Computed values

crystal & symmetry & functional & remark & result \\
\hline
triclinic K$_7$Gd$_4$Cu$_4$Mo$_8$O$_{40}$ & P1 & r2SCAN & the magnetic order is undecided & magnetic moment per formula unit 1.00 μB \\
Cd2ThSe4 & Cccm & r²SCAN+rVV10 & - & magnetic moment 0.00 μB per formula unit \\
orthorhombic LaSn$_2$Se$_2$I$_3$ & Cmcm & r2SCAN & - & total spin moment per formula unit 0.00 μB \\
chalcopyrite BeSiAs$_2$ & I$\bar{4}$2d & r²SCANh & - & magnetic moment per formula unit 0.00 μB \\
monoclinic Ca$_7$Mg$_2$N$_6$ & C2/m & r²SCAN+U & - & magnetic moment per formula unit 0.00 μB \\
hexagonal LaAl$_5$ & P6/mmm & r²SCAN+rVV10 & - & net moment 0.00 μB/formula unit \\
monoclinic Ta$_2$O$_5$ & C2/m & r2SCAN & - & net moment per formula unit 0.00 μB \\
cubic MgRh$_2$S$_4$ & Fd$\bar{3}$m & r2SCAN & - & magnetic moment per formula unit 0.00 μB \\
orthorhombic Pd$_4$Te & Cmcm & r2SCAN & - & total spin moment per formula unit 0.00 μB \\
orthorhombic RaZn$_2$O$_3$ & Immm & r2SCAN & - & total spin moment per formula unit 0.00 μB \\
orthorhombic Pb$_2$NbW$_2$O$_8$ & Pmmm & r2SCAN & - & magnetic moment 0.00 μB/formula unit \\
monoclinic SrCo$_2$NiF$_8$ & P2/m & PBEsol & not the ground state & net moment 8.00 μB/formula unit \\
NaVTiO4 & Pnma & PBE+U & other calculations of this phase find no net moment & magnetic moment per formula unit 2.00 μB \\
trigonal K$_3$C$_4$S & P3m1 & r²SCAN+rVV10 & - & net magnetic moment 0.00 μB/formula unit \\
trigonal PbBi$_2$Te$_2$ & P$\bar{3}$m1 & PBEsol & - & magnetic moment 0.00 μB per formula unit \\
MgCrF4 & C2/c & r²SCAN+U & - & magnetic moment 4.00 μB per formula unit \\